Simulation summary

When Nb<sub>7</sub>C<sub>2</sub>N<sub>5</sub> in Immm, orthorhombic (Immm ordering, 29% unlike pairs) is calculated with optPBE-vdW (remark: doubtful: it includes the strain energy of another functional's geometry), the E<sub>rel</sub> (reference: Immm ordering, 48% unlike pairs) is 9.288 meV per atom.